With PW91, we obtain for PdAuSn₈ (C222, No. 21) a conventional cell volume (Z = 2) of 521.5 Å³.
Calculations on NaPbCu₂F₇ (Cc, No. 9) with r2SCAN meta-GGA yield a conventional cell volume (Z = 4) of 592.7 Å³.
With PET-MAD-S 1.6 (machine-learned potential), we obtain for L11 PtCu (R3̄m, No. 166) a conventional cell volume (hexagonal axes, 6 atoms) of 81.60 Å³.
Calculations on Lu₃InC₆N₁₂ (R3, No. 146) with DFT (PBEsol) yield a conventional cell volume (hexagonal axes) of 980.3 Å³ and a number of atoms in the cell of 66.
Calculations on NaPtTeO₆ (P3̄1c, No. 163) with r2SCAN meta-GGA yield a conventional cell volume (18 atoms) of 235.6 Å³.
With r2SCAN meta-GGA, we obtain for TiGa (I4₁/amd, No. 141) a conventional cell volume (8 atoms) of 126.4 Å³.
Calculations on Ti₃Mn₂Co (P4/mmm, No. 123) with r2SCAN meta-GGA yield a conventional cell volume (Z = 1) of 79.38 Å³.
Calculations on GaZrF₅ (C2/c, No. 15) with r2SCAN meta-GGA yield a conventional cell volume (28 atoms) of 493.1 Å³.
Calculations on CoNi₂Cu₃Sn₆ (P3m1, No. 156) with r2SCAN meta-GGA yield a conventional cell volume (12 atoms) of 212.6 Å³.
With r2SCAN meta-GGA, we obtain for BaMgRhIn₂ (P4/mmm, No. 123) a conventional cell volume (Z = 1) of 136.3 Å³.
Calculations on NaLaVO₄ (P4/nmm, No. 129) with r²SCANh yield a conventional cell volume of 177.8 Å³ and a number of atoms in the cell of 14.
Calculations on ZrTaCN (R3m, No. 160) with r2SCAN meta-GGA yield a conventional cell volume (hexagonal axes, 12 atoms) of 142.1 Å³.
With r²SCAN+rVV10, we obtain for Cs₄GeBr₃Cl₃ (R3c, No. 161) a conventional cell volume (hexagonal axes) of 2571 Å³, a number of formula units Z of 6 and a volume per atom of 38.95 Å³.
Calculations on ZrFeCoGa (F-43m) with SCAN yield a conventional cell volume of 214.7 Å³ and a number of formula units Z of 4.
With HSE06 hybrid DFT, we obtain for wurtzite CdSe (P63mc) a conventional cell volume (Z = 2) of 116.0 Å³ and a volume per atom of 29.01 Å³.
Calculations on MnNiPtIn (F4̄3m, No. 216) with r2SCAN meta-GGA yield a conventional cell volume of 242.9 Å³ and a number of formula units Z of 4.
Calculations on Rb3KGa4O8 (P212121) with r²SCAN+rVV10 yield a conventional cell volume of 1011 Å³, a number of formula units Z of 4 and a volume per atom of 15.80 Å³.
Calculations on Sn₄STe₃ (R3̄m, No. 166) with N12 yield a conventional cell volume (hexagonal axes) of 703.9 Å³ and a number of formula units Z of 3.
Calculations on rutile VO₂ with SevenNet-l3i5 (machine-learned potential) (remark: doubtful: it relaxed to a cell whose proportions differ from the given one's by over 8%) yield a conventional cell volume of 61.85 Å³ and a number of formula units Z of 2.
Calculations on Na2Ca2ThO5 (C2/m) with r2SCAN meta-GGA yield a conventional cell volume of 289.4 Å³ and a number of formula units Z of 2.
Calculations on WNb₂Mo₃Co₇ (R3m, No. 160) with DFT (PBEsol) yield a conventional cell volume (hexagonal axes, 39 atoms) of 490.0 Å³.
With GFN1-xTB (tight binding), we obtain for Ga₃AlAs₄ (Amm2, No. 38) a conventional cell volume of 374.5 Å³, a number of formula units Z of 2 and a volume per atom of 23.41 Å³.
Calculations on AgFeOS (R3m) with PET-OMat-S (machine-learned potential) (remark: doubtful: it relaxed to a cell whose proportions differ from the given one's by over 8%) yield a conventional cell volume (hexagonal axes) of 177.3 Å³, a number of formula units Z of 3 and a volume per atom of 14.77 Å³.
Calculations on VN (Fm3̄m, No. 225) with RPBE yield a conventional cell volume of 71.50 Å³, a number of formula units Z of 4 and a volume per atom of 8.937 Å³.
Calculations on Pb₃As₂O₈ (C2, No. 5) with r2SCAN meta-GGA yield a conventional cell volume of 400.0 Å³, a number of formula units Z of 2 and a volume per atom of 15.39 Å³.
Calculations on K₂Se₃ (Cmc2₁, No. 36) with PBE+D3(BJ) yield a conventional cell volume (Z = 4) of 592.2 Å³ and a volume per atom of 29.61 Å³.
Calculations on Y₅BSe₄ (I4/m, No. 87) with r²SCAN+rVV10 yield a conventional cell volume (20 atoms) of 459.8 Å³.
With r2SCAN meta-GGA, we obtain for Ta₃WCo₁₂ (Im3̄m, No. 229) a conventional cell volume (Z = 2) of 374.4 Å³ and a volume per atom of 11.70 Å³.
With DFT (PBEsol), we obtain for KNaZn₂P₂ (P4mm, No. 99) a conventional cell volume of 123.6 Å³ and a number of formula units Z of 1.
Calculations on Th₂Pb₂IBr₁₁ (P1, No. 1) with DFT (PBEsol) yield a conventional cell volume of 588.0 Å³, a number of formula units Z of 1 and a volume per atom of 36.75 Å³.
With r²SCAN+rVV10, we obtain for GeClBr (C2/m, No. 12) a conventional cell volume of 345.9 Å³ and a number of formula units Z of 4.
Calculations on TlHf₂Te₆ (Amm2, No. 38) with r²SCAN+rVV10 yield a conventional cell volume of 551.3 Å³ and a number of atoms in the cell of 18.